We ran HSE06 + spin-orbit coupling on holes in orthorhombic ZnSr3O4 (space group Cmmm) and found that its Seebeck coefficient at 900 K (doping 1e+18 per cm³) is 858 μV/K, its Seebeck coefficient at 900 K (doping 1e+19 per cm³) is 659 μV/K, its Seebeck coefficient at 900 K (doping 1e+20 per cm³) is 462 μV/K and its Seebeck coefficient at 900 K (doping 1e+21 per cm³) is 270 μV/K.
We ran HSE06 on monoclinic GaPtS (space group P2_1) and found that its theoretical least direct gap is 0.69 eV, its theoretical band gap with spin-orbit coupling is 0.60 eV and its theoretical least direct gap with spin-orbit coupling is 0.64 eV.